Compound & Space group & Theory & Result \\
\hline
chiolite-type Na5Cr3F14 & - & r2SCAN+U & conventional cell volume (Z = 2) 541.2 Å³ \\
Y2VB6 & #191 & r²SCAN & volume of the conventional unit cell 96.12 Å³; number of formula units Z 1 \\
ordered Zr0.6Ti0.4C & #12 & GGA-PBE & cell volume V (20 atoms) 239.2 Å³; volume per atom 11.96 Å³ \\
Hf2VMoN2 & #38 & HSE06 & volume of the conventional unit cell 158.3 Å³; number of formula units Z 2; volume per atom 13.19 Å³ \\
ordered In0.5Ga0.25Al0.25As0.5P0.5 & #8 & MACE-MPA-0+D3(BJ) (machine-learned potential) & cell volume V 386.8 Å³; number of atoms in the cell 16 \\
MnScO3 & P-1 & r2SCAN+U & cell volume 110.9 Å³; number of formula units Z 2; volume per atom 11.09 Å³ \\
RhSbTe & Pca21 & r²SCAN & unit cell volume (Z = 4) 268.3 Å³ \\
Fe7Zn & #225 & r²SCAN & cell volume V (32 atoms) 388.8 Å³ \\
Y3Pd2Al7 & R-3m & r²SCAN & cell volume (hexagonal axes, Z = 3) 676.3 Å³ \\
CoVO3 & #63 & r²SCAN & volume of the conventional unit cell (20 atoms) 277.3 Å³; volume per atom 13.86 Å³ \\
low-cristobalite AlPO4 & C2221 & r²SCAN & unit cell volume 351.6 Å³; number of formula units Z 4 \\
Sc2Zn3Ge & #69 & r²SCAN & conventional cell volume 820.8 Å³; number of formula units Z 8 \\